Calculated properties

At the r²SCAN level, CrB-type NbB (+1.5% biaxial strain in the (001) plane) shows a density of states within about 0.2 eV of the Fermi energy of 0.244 states/eV per atom, a mean magnitude of the group velocity on the Fermi surface of 5.901 10⁵ m/s, an elastic strain energy of 8.804 meV/atom and a mean biaxial stress (tension positive) of 8.117 GPa.

At the MS-PBEl level, the (110) surface of NbCo2Al3 (P4/mmm) (4.0 Å film) shows a density of states within about 0.2 eV of the Fermi energy of 0.700 states/eV per atom.

At the PBEsol+SOC level, Ni7Ge (Fm-3m, no. 225) shows a density of states within about 0.2 eV of the Fermi energy of 1.345 states/eV per atom, a maximum site-projected spin moment of 0.527 μ_B and a largest orbital moment magnitude on any atom of 0.054 μ_B.

According to r2SCAN+SOC, the (11-20) surface of SrZn2In (R3m) (4.4 Å film) has a density of states within about 0.2 eV of the Fermi energy of 0.845 states/eV per atom.